Computed values

Q: What does RPBE give for tetragonal TiMoN2 [No. 123]?
A: The unit cell volume is 40.34 Å³ and the number of formula units Z is 1.

Task: estimate the MACE-MPA-0 (machine-learned potential) result for tetragonal Fe3WTi2 [No. 123].
Answer: unit cell volume 78.53 Å³ and number of atoms in the cell 6

Task: estimate the rMS-RPBEl result for tetragonal GaAlTl2S4 [No. 121].
Answer: unit cell volume (16 atoms) 422.9 Å³

Q: What does DFT-HSE06 give for tetragonal AuPdZr4 [No. 123]?
A: The unit cell volume (Z = 1) is 123.2 Å³ and the volume per atom is 20.54 Å³.

Q: What does DFT (LDA) give for tetragonal LiNaCl2 [No. 123]?
A: The unit cell volume is 73.15 Å³, the number of formula units Z is 1 and the volume per atom is 18.29 Å³.

Task: estimate the DFT-r2SCAN result for Sc4Co [I4/m].
Answer: unit cell volume 209.6 Å³ and number of atoms in the cell 10

Task: estimate the DFT-r2SCAN result for tetragonal Ti5Co4Ta [No. 123] (remark: doubtful: the cells may be in different spin or electronic states, so their differences needn't come from the stated change).
Answer: unit cell volume (Z = 1) 138.0 Å³

Task: estimate the DFT-HSE06 result for orthorhombic Cu2BaO2 [No. 69].
Answer: unit cell volume 302.6 Å³ and number of formula units Z 4

Task: estimate the HSE06+D3 result for O3-CoO2.
Answer: unit cell volume (hexagonal axes, 9 atoms) 89.37 Å³

Task: estimate the DFT-r2SCAN result for tetragonal Pb4WMo3Hf8 [No. 139].
Answer: unit cell volume 650.1 Å³ and number of formula units Z 2

Q: What does HISS give for trigonal MoSi5C6 [No. 156]?
A: The unit cell volume is 126.4 Å³, the number of atoms in the cell is 12 and the volume per atom is 10.53 Å³.

Task: estimate the PW91 result for cubic TiC.
Answer: unit cell volume (8 atoms) 81.36 Å³

Task: estimate the r2SCAN+rVV10 result for Ga2Al2B3As7 [I-4m2].
Answer: unit cell volume (Z = 2) 520.2 Å³

Task: estimate the DFT-r2SCAN result for tetragonal Co7Mn2Ge3 [No. 139].
Answer: unit cell volume 276.5 Å³, number of atoms in the cell 24 and volume per atom 11.52 Å³

Q: What does r2SCAN+rVV10 give for 2H-AlCuO2 [No. 194]?
A: The unit cell volume (8 atoms) is 78.56 Å³.

Task: estimate the MACE-MPA-0 (machine-learned potential) result for tetragonal PdGe [No. 129].
Answer: unit cell volume (Z = 2) 63.80 Å³

Task: estimate the r2SCAN+D4 result for tetragonal Al2BaS4 [No. 97].
Answer: unit cell volume 354.5 Å³ and number of atoms in the cell 14

Q: What does DFT-PBE give for HP3-SiS2?
A: The unit cell volume is 277.2 Å³, the number of atoms in the cell is 12 and the volume per atom is 23.10 Å³.

Q: What does DFT-r2SCAN give for hexagonal Co12Nb2P7 [No. 174]?
A: The unit cell volume is 234.8 Å³, the number of atoms in the cell is 21 and the volume per atom is 11.18 Å³.

Q: What does PET-OMat-S+D3(BJ) (machine-learned potential) give for In2Al2P3As [R3m]?
A: The unit cell volume (hexagonal axes) is 561.4 Å³ and the number of formula units Z is 3.

Q: What does r2SCAN+rVV10 give for orthorhombic Ti2Pb3O7 [No. 36]?
A: The unit cell volume is 652.8 Å³ and the number of atoms in the cell is 48.

Q: What does OFR2 give for hcp Mg [No. 194]?
A: The unit cell volume (2 atoms) is 44.02 Å³ and the volume per atom is 22.01 Å³.

Task: estimate the r2SCAN+U result for orthorhombic V3ZnO8 [No. 45].
Answer: unit cell volume (Z = 8) 1183 Å³ and volume per atom 12.32 Å³

Task: estimate the DFT (LDA) result for Cd2HgO3 [Imm2].
Answer: unit cell volume (12 atoms) 195.1 Å³